Simulation summary

We ran r2SCAN meta-GGA on orthorhombic lanthanum nickel germanide (La2NiGe) in Pnma, no. 62 and found that its number of 4s electrons per germanium atom in filled states is 1.4, its occupied Ge 4s band centre relative to E_F is -7.99 eV, its number of 4p electrons per germanium atom in filled states is 3.1 and its occupied Ge 4p band centre relative to E_F is -1.74 eV.